Calculated properties

Zr3Ti2Cu (P4/mmm) by MACE-MPA-0 (machine-learned potential) => volume of the unit cell 115.9 Å³, number of atoms in the cell 6
PdNi8CuSn2 (P3m1) by HISS => volume of the unit cell (12 atoms) 147.1 Å³, volume per atom 12.26 Å³
tetragonal HfTi3Mo4N4 (I4mm) by DFT (PBEsol) => volume of the unit cell (24 atoms) 286.9 Å³
orthorhombic aurous iodide (AuI) (Cmcm) by vdW-DF2 => volume of the unit cell 321.0 Å³, number of atoms in the cell 8